Calculated properties

Task: estimate the GGA-PBE result for YAsS [No. 129].
Answer: total spin moment per formula unit 0.00 μB

Task: estimate the r²SCAN+U result for TlCdCrF6 [No. 74].
Answer: magnetic moment 0.00 μB/formula unit

Q: What does r²SCAN give for Ni4Cu3Si [No. 139]?
A: The net magnetic moment is 0.00 μB per formula unit.

Q: What does HSE give for Sr2CuO2Br2 [No. 139] (remark: in its own antiferromagnetic order)?
A: The total spin moment is 0.00 μB per formula unit.

Q: What does r²SCAN give for Li3Pt3BeB [No. 174]?
A: The total spin moment is 0.00 μB per formula unit.

Q: What does r²SCAN+U give for K2BaFeO4 [No. 82]?
A: The net moment per formula unit is 0.00 μB.

Q: What does r²SCAN give for spinel Lu2MgSe4?
A: The total magnetic moment is 0.00 μB/formula unit.

Q: What does r²SCAN+rVV10 give for YNb4Se8 [No. 194] (remark: the magnetic order is undecided)?
A: The net moment per formula unit is 0.56 μB.

Task: estimate the r²SCAN result for Ni2Cu5Zn4 [I4/mmm].
Answer: magnetic moment 0.00 μB/formula unit

Task: estimate the r²SCAN result for Ba3Pd7B2 [No. 166].
Answer: net magnetic moment 0.00 μB per formula unit

Q: What does r²SCAN+rVV10 give for CsTaSeF4 [Ama2]?
A: The magnetic moment is 0.00 μB/formula unit.

Q: What does r²SCAN give for Na2CrTe2 [No. 58]?
A: The magnetic moment is 4.0 μB/formula unit.

Task: estimate the r²SCAN result for Th3FeSb5 [P63/mcm].
Answer: magnetic moment per formula unit 0.00 μB

Q: What does HSE give for CuAuTeSe3 [No. 11]?
A: The magnetic moment per formula unit is 0.00 μB.

Q: What does GGA-PBEsol give for DyCuPb [No. 131] (remark: another spin order may be lower)?
A: The total spin moment is 4.79 μB/formula unit.

Task: estimate the HSE result for La3ThW6O24 [No. 1].
Answer: total magnetic moment 0.00 μB per formula unit

Task: estimate the r²SCAN+rVV10 result for CsY6Ni4Bi5Te2 [R-3m].
Answer: total spin moment 0.00 μB/formula unit

Q: What does r²SCAN give for TlBa2PbTi2Nb2O12 [No. 115]?
A: The total spin moment per formula unit is 0.00 μB.

Q: What does r²SCAN+rVV10 give for Ag3Bi4O12 [Im-3]?
A: The magnetic moment is 0.00 μB/formula unit.

Q: What does r²SCAN+rVV10 give for Ba2Pt2SiI2 [I4/mmm]?
A: The magnetic moment is 0.00 μB per formula unit.

Q: What does r²SCAN give for D024 ThPd3?
A: The net magnetic moment is 0.00 μB/formula unit.

Q: What does revPBE0 give for CaMnF6 [No. 149] (remark: another spin order may be lower)?
A: The magnetic moment is 3.00 μB per formula unit.

Q: What does HSE give for CsTmCdTe3 [No. 63] (remark: 4f moments left out)?
A: The total magnetic moment per formula unit is 0.00 μB.

Task: estimate the GGA-PBEsol result for Sm2O2Se [No. 164] (remark: other calculations of this phase find no net moment).
Answer: total magnetic moment per formula unit 10.0 Bohr magnetons